1. pyrochlore Lu<sub>2</sub>Sn<sub>2</sub>O<sub>7</sub>: r²SCAN electron Frohlich coupling 1.85, electron polaron binding 107 meV, electron polaron mass 0.47 m_e, hole Frohlich coupling 4.14, hole polaron binding 247 meV, hole polaron mass 5.6 m_e
2. BaHfGeO5 (C2/c): r²SCAN electron Frohlich coupling 2.43, electron polaron binding 143 meV, electron polaron mass 0.76 m_e, hole Frohlich coupling 6.00, mean longitudinal polar phonon 57 meV
3. La<sub>3</sub>AuSiSe<sub>7</sub> (P6<sub>3</sub>, no. 173): r²SCAN+rVV10 and r²SCAN electron Frohlich coupling 1.34, electron polaron binding 32 meV, electron polaron mass 1.0 m_e, hole Frohlich coupling 1.56, hole polaron binding 37 meV, hole polaron mass 1.3 m_e
4. TlBS<sub>2</sub> (R-3m, no. 166): r²SCAN electron Frohlich coupling 4.21, electron polaron binding 78 meV, hole Frohlich coupling 3.31, hole polaron binding 60 meV, mean longitudinal polar phonon 17 meV
5. K4ZnAs2 (R-3m): r²SCAN+rVV10 and r²SCAN electron Frohlich coupling 1.32, electron polaron binding 24 meV, electron polaron mass 0.33 m_e, hole Frohlich coupling 4.66, hole polaron binding 87 meV, mean longitudinal polar phonon 18 meV
6. HfZr<sub>3</sub>Se<sub>8</sub> (R-3m, no. 166): r²SCAN+rVV10 and r²SCAN electron Frohlich coupling 1.15, electron polaron binding 30 meV, electron polaron mass 0.54 m_e, hole Frohlich coupling 1.05, hole polaron binding 27 meV, hole polaron mass 0.44 m_e
7. InAlSe<sub>3</sub> (Cmc2<sub>1</sub>, no. 36): r²SCAN+rVV10 and r²SCAN electron Frohlich coupling 0.622, electron polaron binding 17 meV, electron polaron mass 0.23 m_e, hole Frohlich coupling 1.31, hole polaron binding 36 meV, hole polaron mass 0.97 m_e
8. In<sub>4</sub>Se<sub>3</sub>S (P6<sub>3</sub>mc, no. 186): r²SCAN+rVV10 and r²SCAN electron Frohlich coupling 0.299, electron polaron binding 8.5 meV, electron polaron mass 0.14 m_e, hole Frohlich coupling 0.628, hole polaron binding 18 meV, hole polaron mass 0.34 m_e